Calculated properties

Formula  Symmetry  Functional  Stiffness matrix element C<sub>11</sub> [GPa]  Stiffness matrix element C<sub>12</sub> [GPa]  Stiffness matrix element C<sub>13</sub> [GPa]  Stiffness matrix element C<sub>22</sub> [GPa]  Stiffness matrix element C<sub>23</sub> [GPa]  Stiffness matrix element C<sub>33</sub> [GPa]
monoclinic Y<sub>2</sub>HfO<sub>5</sub>  C2/c  r2SCAN meta-GGA  271  130  117  261  79.2  215